## Y2AsS [R-3m], (10-14) surface
r2SCAN results
remark: on (10−14), N next to Y, H to As and Y
barrier to splitting adsorbed NH3 in r2SCAN: 1.49 eV
barrier to splitting gaseous NH3 in r2SCAN: 0.56 eV
transition-state energy for splitting NH3 in r2SCAN: 0.557 eV

## (0001) rhombohedral Zr2TaFe8Al surface [R3m]
r2SCAN results
remark: on the Fe side of (0001), next to Fe
barrier to splitting adsorbed NH3 in r2SCAN: 0.54 eV
energy of NH3's fragments side by side in r2SCAN: -1.61 eV
transition-state energy for splitting NH3 in r2SCAN: -0.08 eV

## (001) tetragonal Ta2CN surface [P4/mmm]
r2SCAN results
remark: on the TaN side of (001), N next to Ta, H to N and Ta
barrier to splitting adsorbed NH3 in r2SCAN: 1.04 eV
transition-state energy for splitting NH3 in r2SCAN: -0.028 eV